Compound; Space group; Case; Functional; Remark; Result
NdMnSi; P4/nmm, no. 129; -; r2SCAN meta-GGA; metallic, and in good metals electrons carry most of the heat; "bulk over shear modulus 1.41; longitudinal sound speed 4.94 km/s; transverse sound speed 2.98 km/s; mean sound speed 3.29 km/s; Debye temperature 355 K; minimum lattice thermal conductivity 0.80 W/(m K)"
Ga5Al3P8; R3m; -; vdW-DF; doubtful: it includes the strain energy of another functional's geometry; energy of formation -0.55 eV/atom
KInGa2I4; P2/m, no. 10; -; r²SCAN+rVV10; -; "nearest neighbours (Ga–I) 3.29 Å; nearest neighbours (In–I) 3.45 Å; nearest neighbours (K–I) 3.45 Å"
Fr2RbTaPo4; I-42m, no. 121; -; r²SCAN+rVV10 shifted to the HSE06 gap; -; "computed onset above band gap 0.02 eV; onset of direct absorption at 10 per μm 2.32 eV; direct absorption at 589 nm 6.4 per μm; efficiency of an ideal solar cell 0.5 μm thick by direct absorption 25.6 %"
Cs2Y2UTe6; C2/m, no. 12; -; r²SCAN+rVV10; -; "hole mass (along b) 5.5 m_e; hole mass (at 7° from a) 9.8 m_e; hole mass (at 7° from the normal to the ab plane) 33 m_e"
Nb2MoIr; Fm-3m, no. 225; -; r2SCAN meta-GGA; -; phonon-limited resistivity at 300 K 56.4 μΩ cm
Sc3Sb2S; P-3m1, no. 164; -; r2SCAN meta-GGA; -; "states at the Fermi level per eV per atom of its element (Sc 3d) 0.51; states at the Fermi level per eV per atom of its element (Sb 5s) 0.005; states at the Fermi level per eV per atom of its element (Sb 5p) 0.094; states at the Fermi level per eV per atom of its element (S 3p) 0.040"
SrIn6Sn2; P4/mmm; -; r2SCAN meta-GGA; -; "permittivity at 633 nm (ε1) -25; permittivity at 633 nm (ε2) 24"
Cs2HgF4; I4/mmm, no. 139; -; r2SCAN meta-GGA; -; "energy above hull 0.0 meV/atom; cohesive energy 3.17 eV/atom; density 5.75 g/cm³; formation energy with spin-orbit coupling -2.402 eV/atom"
Sr2GaGe3; Cm, no. 8; -; r2SCAN meta-GGA; -; "interband ε2 (3 eV) 17; interband ε2 (5 eV) 8.0"
Cr5Ir; P4/mmm; neutral Cr vacancy (13-fold site), 24-atom cell, Cr-rich; SCAN+rVV10; doubtful: it includes the strain energy of another functional's geometry; defect formation energy 1.13 eV
MgLa2SiSe6; R-3, no. 148; -; SevenNet-0 (machine-learned potential); without LO-TO splitting; top optical phonon 258 cm-1
Cr3B4; Immm, no. 71; neutral chromium-site vacancy, Wyckoff 2a, (x, y, z) = (0, 0, 0), Cr-rich chemical potentials; r2SCAN meta-GGA; -; "unrelaxed formation energy 2.19 eV; change of net moment 1.4 μB"
Na2Pu2O7; C2/m, no. 12; -; r2SCAN meta-GGA; -; "nearest neighbours (Pu–O) 1.82 Å; nearest neighbours (Na–O) 2.29 Å"
Cs2Ca2NpS6; C2/m, no. 12; -; HSE06 hybrid DFT; -; computed band gap 1.87 eV
ScGaAlN3; Imm2, no. 44; -; DFT (PBEsol); -; "lattice constant a 3.001 Å; lattice constant b 4.342 Å; lattice constant c 8.953 Å; density 5.229 g/cm³; mean distance to the nearest neighbour 2.068 Å; shortest distance from N to its first shell of neighbours 2.032 Å"